DFT results

Task: estimate the vdW-DF-cx result for tetragonal Cs2NaLiS2 (cesium sodium lithium sulfide) in P-4m2, no. 115.
Answer: unit cell volume 165.6 Å³ and number of atoms in the cell 6

Task: estimate the MACE-MPA-0 (machine-learned potential) result for orthorhombic CdZnSn2Sb4 (cadmium zinc tin antimonide) in Ama2, no. 40.
Answer: conventional cell volume 1093 Å³ and number of formula units Z 4

Q: What does r2SCAN+U give for K2CuV2O7 in P-421m?
A: The unit-cell volume (Z = 2) is 398.9 Å³.

Q: What does DFT (LDA) give for tetragonal BaIr2As2 (barium iridium arsenide) in I4/mmm, no. 139?
A: The conventional cell volume is 204.4 Å³, the number of formula units Z is 2 and the volume per atom is 20.44 Å³.

Task: estimate the DFT (PBEsol) result for LaBiAl2O6 in P4/mmm.
Answer: volume of the conventional unit cell (Z = 1) 106.5 Å³

Task: estimate the DFT (r2SCAN) result for cubic MgIrPdAl intermetallic in F-43m, no. 216.
Answer: cell volume V (Z = 4) 228.3 Å³

Q: What does HSE06+D3 give for monoclinic TaMoReS6 (tantalum molybdenum rhenium sulfide) in Cm, no. 8?
A: The cell volume V is 326.4 Å³ and the number of atoms in the cell is 18.

Task: estimate the DFT (r2SCAN) result for Zr3BeN in Cmcm.
Answer: volume of the unit cell (Z = 4) 323.4 Å³